| Crystal | Symmetry | System | Method | Remark | Result |
|---|---|---|---|---|---|
| BaMgPSbSr | #36 | temp. 600 K | r²SCAN+rVV10 | - | percentage ratio of third-order to harmonic forces under classical thermal sampling 26; 4ph percentage of the scattering rate of heat-carrying modes 9; off-diagonal contribution to lattice thermal conductivity in percent 8 |
| glassy Ta₂₈.₅₇O₇₁.₄₃ (at.%) | - | carbon interstitial defect, site average | HSE06 | this method missed its lab check; a learned potential made the glass; often inside a band | vertical transition level (+2 → +3) relative to the valence band maximum -0.14 eV; unrelaxed charge transition level, energy below E_CBM, +2 → +3 in the +2 geometry 4.98 eV |
| AgPt₆Sn | #123 | - | r²SCAN | - | ρλ along the worst axis 8.07 ×10⁻¹⁶ Ω m² |
| LaO₁₂Sb₅ | #166 | nitrogen substituting for oxygen, Wyckoff site 18h, x = 0.13, y = 0.87, z = 0.72, growth conditions giving the lowest defect formation energy | r²SCAN with HSE06 band edges | - | formation energy in the +3 charge state with the Fermi level at the valence band maximum 1.81 eV; formation energy in the +2 charge state with the Fermi level at the valence band maximum 2.42 eV; formation energy in the 0 charge state with the Fermi level at the valence band maximum 3.51 eV; formation energy in the -1 charge state with the Fermi level at the valence band maximum 5.60 eV |